We ran r2SCAN meta-GGA on Ba6RhCuAu2 (R3) and found that its electrons per atom (filled shells, Ba 5p) is 6.0, its band centre from the Fermi level (filled shells, Ba 5p) is -14.20 eV, its electrons per atom (filled shells, Rh 4d) is 9.1, its band centre from the Fermi level (filled shells, Rh 4d) is -1.72 eV, its electrons per atom (filled shells, Cu 3d) is 9.9 and its band centre from the Fermi level (filled shells, Cu 3d) is -2.71 eV.

When BaLa2FeN4 (Cmcm, no. 63) is calculated with r2SCAN meta-GGA, the elastic constant (C11) is 188 GPa, the elastic constant (C12) is 54.5 GPa, the elastic constant (C13) is 55.5 GPa, the elastic constant (C22) is 147 GPa, the elastic constant (C23) is 69.6 GPa and the elastic constant (C33) is 205 GPa.

We ran mBJ on C7H7ClO4 (P-1, no. 2) (under 2 GPa) and found that its hole mass (harmonic mean over directions) is 3.106 m_e.

When ZrGe (001) (Pnma) on top of Bi2In4S9 (101) (P21/m) is calculated with r2SCAN+rVV10 (remark: this method failed a lab check: work of separation), the work of separation is 1.35 J/m².

We ran r2SCAN meta-GGA on Ba4Cu3ScO9 (Pm-3n, no. 223) (at a temperature of 600 K) and found that its frequency below which heat is carried (50%) is 61 cm-1 and its frequency below which heat is carried (90%) is 159 cm-1.

We ran r2SCAN meta-GGA on Li3ScCd4 (P4/mmm) and found that its wavelength (dip in reflectance) is 570 nm and its reflectance (dip in reflectance) is 60 %.

We ran r2SCAN meta-GGA on Mg2In8Sn (P4/mmm, no. 123) and found that its electrons per atom (filled shells, Sn 5p) is 2.4 and its band centre from the Fermi level (filled shells, Sn 5p) is -3.08 eV.

When CaPbMnCl6 (P-31c, no. 163) is calculated with r2SCAN+U+rVV10, the energy of formation is -1.89 eV per atom.

When CoRhPd2 (P-6m2, no. 187) (double counting: fixed, bands: r2scan, kelvin: 600) is calculated with r2SCAN+DMFT at 600 K with a fixed double counting, the magnetic ions' share of the states at the poorer edge of the gap by DMFT, taken as 0 if there is no gap or a wide band sets it is 0.00 %.

When AgIn3As2S2 (P-4m2) is calculated with PBEsol+D3+SOC, the calculated band gap is 0.00 eV.

We ran r2SCAN+rVV10 on Na2In2Te3S (C2, no. 5) and found that its calculated band gap is 1.86 eV.

When CaLaZnGe (F-43m, no. 216) is calculated with r2SCAN meta-GGA, the bulk modulus is 52 GPa.

We ran r2SCAN meta-GGA on CaAgIn (P-62m, no. 189) and found that its permittivity at 633 nm (ε1) is -14 and its permittivity at 633 nm (ε2) is 15.

When the (110) surface of Ca2MnO4 (I4/mmm) (ending in half a plane of O over Ca2MnO2) is calculated with r2SCAN+U, the surface energy is 1.19 J/m².

When Y3RhPd (P-1, no. 2) is calculated with r2SCAN meta-GGA, the energy of formation is -0.72 eV per atom.

We ran HSE06 on a learned potential's paths on v_O migration in double perovskite Ba2NiMoO6 (ion charge: -2, path: the easiest) and found that its migration barrier is 1.26 eV.

We ran r2SCAN meta-GGA on the 193Ir Mössbauer spectrum of SrFeIrAs2 (I-4m2, no. 119) and found that its isomer shift against Ir metal (Ir) is -0.55 mm/s.

When Mg3Ir2RuIn3 (P-62m, no. 189) is calculated with r2SCAN meta-GGA, the volume is 17.5 Å³ per atom.

We ran HSE06 hybrid DFT on hexagonal Ni3Sn (-1.2% uniaxial strain parallel to [1-100]) (remark: without LO-TO splitting) and found that its top optical phonon is 265 cm⁻¹.

We ran r2SCAN+rVV10 with HSE06 band edges on a film of MgO2H2 (0001) (P-3m1) on Si (100) (Fd-3m), fit 2 and found that its valence offset (film less substrate) is -0.889 eV and its conduction offset (film less substrate) is 4.54 eV.

We ran HSE06 + spin-orbit coupling on holes in Ba2V2O7 (P-1) (remark: The holes are so heavy that they may hop rather than move in bands, which the calculation assumes) and found that its Seebeck coefficient at 300 K (doping 1e+18 per cm³) is 721 μV/K, its Seebeck coefficient at 300 K (doping 1e+19 per cm³) is 523 μV/K, its Seebeck coefficient at 300 K (doping 1e+20 per cm³) is 324 μV/K and its Seebeck coefficient at 300 K (doping 1e+21 per cm³) is 122 μV/K.

When SrGdNiO4 (I4mm, no. 107) is calculated with r2SCAN meta-GGA, the bulk modulus is 159 GPa.

We ran r2SCAN meta-GGA on MgZr3PdPt2Al2(010) (Amm2, no. 38) (outermost layer half a layer of MgZrPd, subsurface Al) and found that its work function is 3.39 eV.

When Hf3TeS5 (P31m, no. 157) is calculated with r2SCAN meta-GGA, the electronic permittivity is 8.50.